Simulation summary

Ga$_{3}$Co$_{5}$ (space group Cmmm), double counting: fixed, kelvin: 600 by PBEsol+DMFT at 600 K with a fixed double counting -> magnetic ions' share of the states at the poorer edge of the gap by DMFT, taken as 0 if there is no gap or a wide band sets it 0.0 %
BaFeO4 (space group Pnma), double counting: following, kelvin: 600 by PBEsol+DMFT at 600 K -> magnetic ions' share of the states at the poorer edge of the gap by DMFT, taken as 0 if there is no gap or a wide band sets it 44 %
CoF3 (space group C2/c), double counting: following, kelvin: 600 by PBEsol+DMFT at 600 K -> magnetic ions' share of the states at the poorer edge of the gap by DMFT, taken as 0 if there is no gap or a wide band sets it 95 %
Hg2Pd3VSe6 (space group P-3m1), double counting: fixed, kelvin: 600 by PBEsol+DMFT at 600 K with a fixed double counting -> magnetic ions' share of the states at the poorer edge of the gap by DMFT, taken as 0 if there is no gap or a wide band sets it 0.0 %
manganese oxyhydroxide (space group Cm), double counting: following, kelvin: 600 by PBEsol+DMFT at 600 K -> magnetic ions' share of the states at the poorer edge of the gap by DMFT, taken as 0 if there is no gap or a wide band sets it 65 %